Simulation summary

* Cs₂Co₂O₅ (P1, triclinic): r²SCAN+U ΔEf -1.20 eV per atom
* V₄Mn₃Cu (Im3̄m, cubic), spin polarisation off: r²SCAN ΔEf -0.01 eV per atom
* CdS₂O₇ (cadmium disulfate) (P1, triclinic): r²SCANh ΔEf -1.41 eV per atom
* GaB₂N₂P (I4̄m2, tetragonal): MACE-MPA-0 (machine-learned potential) ΔEf -0.33 eV per atom
* RbTa(PO4)2 (R-3): r²SCAN ΔEf -2.67 eV per atom
* VBrCl2 (C2/c): r²SCAN+U ΔEf -1.34 eV per atom
* RuNiAl₂ (P4/mmm, tetragonal): LDA (remark: doubtful: it includes the strain energy of another functional's geometry) ΔEf -0.69 eV per atom
* PtPdS₄ (P2/m, monoclinic), 2D sheet, layer count 1: LDA (remark: doubtful: it includes the strain energy of another functional's geometry) ΔEf -0.37 eV per atom
* MgNH (magnesium imide) (P3m1, trigonal): r²SCAN ΔEf -0.54 eV per atom
* K₂Mg₄Cd₁₃ (R3m, rhombohedral): r²SCAN ΔEf -0.09 eV per atom
* Ni₃Be₂Si₂ (R3̄m, rhombohedral): GGA-PBEsol ΔEf -0.52 eV per atom
* ordered K₀.₅Na₀.₅VO₃ (C2/c, monoclinic): r²SCAN ΔEf -2.54 eV per atom
* SrMgS₂ (P4/mmm, tetragonal): WC (remark: doubtful: it includes the strain energy of another functional's geometry) ΔEf -1.69 eV per atom
* CuZnP (F4̄3m, cubic): PET-OMat-S (machine-learned potential) ΔEf -0.08 eV per atom
* KMn4PCl6 (F-43m): r²SCAN+U ΔEf -1.39 eV per atom
* ordered Hg₀.₅Cd₀.₅P₂N₄ (P4̄, tetragonal): r²SCAN ΔEf -0.35 eV per atom
* Na₂CuCdF₇ (Imma, orthorhombic): HSE ΔEf -2.25 eV per atom
* HfTi₂N₃ (I4/mmm, tetragonal): r²SCAN ΔEf -1.91 eV per atom
* Na₂(N₃)Cl (R3̄m, rhombohedral): r²SCAN ΔEf -0.77 eV per atom
* ScCo₃B₂ (P6/mmm, hexagonal): r²SCAN ΔEf -0.46 eV per atom
* Y₂Ru₂Al (P4/mbm, tetragonal): r²SCAN ΔEf -0.46 eV per atom
* WI₂F₆ (C2/m, monoclinic): optB86b-vdW ΔEf -2.14 eV per atom
* Ba₂Mg₄BiAs₃ (Cm, monoclinic): PET-OMAD-S (machine-learned potential) ΔEf -0.84 eV per atom
* Sc₄N₃S (R3̄m, rhombohedral): r²SCAN ΔEf -2.14 eV per atom
* Li₃Ir₂Si₆ (P3m1, trigonal): r²SCAN ΔEf -0.38 eV per atom
* Cs6AuBiF2 (Fm-3m): r²SCAN ΔEf -1.41 eV per atom
* Eu₃Ag₂ (P4/mbm, tetragonal): r²SCAN ΔEf -0.25 eV per atom
* LiCuIn₂S₄ (I4̄, tetragonal): r²SCAN ΔEf -0.89 eV per atom
* (H₃O)I·H₂O (Pmc2₁, orthorhombic): r²SCAN+rVV10 ΔEf -0.84 eV per atom
* V₂Mo₃Zn₈Al₇ (I4/mmm, tetragonal): r²SCAN ΔEf -0.21 eV per atom
* Ca₇Mg₃O₁₀ (P1, triclinic): r²SCAN+U ΔEf -3.13 eV per atom
* V2Mo2O11 (P-1): r²SCAN+rVV10 ΔEf -2.26 eV per atom